Calculated properties

PET-OMat-S (machine-learned potential) predicts that MnPb (space group P2_13) (remark: not the ground state) has a unit cell volume (Z = 4) of 171.0 Å³. PBE gives vacancy-ordered double perovskite Cs2MoCl6 (space group Fm-3m) a cell volume of 1194 Å³, a number of atoms in the cell of 36 and a volume per atom of 33.16 Å³. PBEsol gives Ti3NbIn2C2 (space group P3m1) a volume of the unit cell of 118.6 Å³ and a number of atoms in the cell of 8. PBEsol gives SnHg2Zn3S6 (space group C2) a conventional cell volume (Z = 2) of 444.0 Å³. PBEsol predicts that CdY4Zn2Al (space group R-3m) has a unit cell volume (hexagonal axes) of 551.6 Å³ and a number of formula units Z of 3. MACE-MPA-0 (machine-learned potential) gives CrTaN2 (space group P4/mmm) a unit-cell volume (Z = 1) of 39.20 Å³ and a volume per atom of 9.800 Å³. HSE06 gives CaScCu2Ge2 (space group P-3m1) a volume of the unit cell of 111.0 Å³, a number of formula units Z of 1 and a volume per atom of 18.50 Å³. r2SCAN+rVV10+SOC gives SrInSn (space group P6_3mc) a cell volume of 178.4 Å³ and a number of atoms in the cell of 6. r2SCAN predicts that InCuO (space group P21/m) has a unit-cell volume (12 atoms) of 205.4 Å³. r2SCAN predicts that Ta2AlC MAX phase has a unit cell volume of 114.1 Å³, a number of atoms in the cell of 8 and a volume per atom of 14.26 Å³. r2SCAN predicts that Zr5Sn3P (space group P6_3/mcm) has a conventional cell volume of 381.2 Å³ and a number of formula units Z of 2. r2SCAN-L predicts that MgHfPd2 (space group Cmmm) has a volume of the conventional unit cell (8 atoms) of 140.0 Å³ and a volume per atom of 17.51 Å³. r2SCAN+SOC predicts that Sr2MgAl3 (space group Cm) has a unit cell volume (12 atoms) of 322.5 Å³. r2SCAN gives Sc2InN3 (space group I4/mmm) a unit cell volume of 142.8 Å³, a number of atoms in the cell of 12 and a volume per atom of 11.90 Å³. PBEsol gives Nb2VN3 (space group P-3m1) a volume of the unit cell (Z = 3) of 177.8 Å³ and a volume per atom of 9.880 Å³. PET-OMat-S (machine-learned potential) predicts that ordered Mo0.5W0.5O3 (space group P-1) has a unit cell volume of 224.7 Å³, a number of atoms in the cell of 16 and a volume per atom of 14.04 Å³. PBE+D3(BJ) gives Sr2CuO2I2 (space group I4/mmm) a unit-cell volume (14 atoms) of 318.2 Å³. PBEsol gives Pd2GeSi (space group P21/m) a conventional cell volume of 121.6 Å³ and a number of atoms in the cell of 8. r2SCAN gives Ta4NiGa (space group P4/mcc) a conventional cell volume (12 atoms) of 193.9 Å³. PBEsol gives Sr5RuO8 (space group Pbam) a unit cell volume of 419.7 Å³ and a number of atoms in the cell of 28. r2SCAN+D4 gives As2Se (space group P-3m1) a volume of the conventional unit cell (9 atoms) of 207.0 Å³. r2SCAN gives NaSr2MgRe2O9 (space group P4/mmm) a cell volume (Z = 1) of 181.6 Å³. PET-OMat-S (machine-learned potential) predicts that antiperovskite CdCNi3 (space group Pm-3m) has a volume of the unit cell of 57.32 Å³ and a number of formula units Z of 1. SevenNet-l3i5 (machine-learned potential) predicts that Nb2WVO8 (space group Cmm2) (remark: not the ground state; doubtful: it relaxed to a cell whose proportions differ from the given one's by over 8%) has a volume of the conventional unit cell (24 atoms) of 292.6 Å³.